Computed values

Formula & Functional & Remark & Cahill-Pohl minimum thermal conductivity at 300 K [W/(m K)] & Cahill-Pohl minimum thermal conductivity at high temperature [W/(m K)] & Longitudinal speed of sound [km/s] & Transverse speed of sound [km/s] \\
\hline
Al$_2$O$_3$-Na$_2$O-SiO$_2$ glass (23.6 mol% Na$_2$O and 18.2 mol% SiO$_2$, balance Al$_2$O$_3$) & r2SCAN+rVV10 & a learned potential made the glass & 1.2 & 1.5 & 6.55 & 3.70 \\
HfO$_2$-ZrO$_2$-La$_2$O$_3$ glass (41.1 mol% ZrO$_2$ and 14.3 mol% La$_2$O$_3$, balance HfO$_2$) & r2SCAN+rVV10 & a learned potential made the glass & 0.90 & 1.0 & 5.06 & 2.57 \\
Te$_{29}$As$_{28}$Se$_{22}$Ge$_{21}$ glass & r2SCAN+rVV10 & a learned potential made the glass; its conductivities tend to be high & 0.27 & 0.28 & 2.33 & 1.27 \\
La$_2$O$_3$/SiO$_2$-doped HfO$_2$ glass (9.9 mol% La$_2$O$_3$ and 5.5 mol% SiO$_2$) & r2SCAN+rVV10 & a learned potential made the glass & 0.87 & 0.96 & 4.73 & 2.38 \\
Ta$_2$O$_5$-Al$_2$O$_3$ glass (32 mol% Al$_2$O$_3$, balance Ta$_2$O$_5$) & r2SCAN+rVV10 & a learned potential made the glass & 0.84 & 0.91 & 4.30 & 2.40 \\
amorphous Ga16Se84 & r2SCAN+rVV10 & a learned potential made the glass; its conductivities tend to be high & 0.27 & 0.27 & 2.22 & 1.21 \\
Zr$_{0.92}$Hf$_{0.08}$O$_2$ glass & r2SCAN+rVV10 & a learned potential made the glass & 1.1 & 1.3 & 5.95 & 3.13 \\
Al$_2$O$_3$-MgO-SiO$_2$-B$_2$O$_3$ glass (34 mol% MgO, 24.1 mol% SiO$_2$ and 3.5 mol% B$_2$O$_3$, balance Al$_2$O$_3$) & r2SCAN+rVV10 & a learned potential made the glass & 1.3 & 1.7 & 7.40 & 4.09 \\
amorphous Si49C40N11 at 2.613 g/cm³ & r2SCAN+rVV10 & a learned potential made the glass; the glass is under strong stress & 1.5 & 2.3 & 9.82 & 6.34 \\
Ge$_{0.1}$Te$_{0.6}$Se$_{0.3}$ glass & r2SCAN+rVV10 & a learned potential made the glass; its conductivities tend to be high & 0.23 & 0.23 & 2.14 & 1.15 \\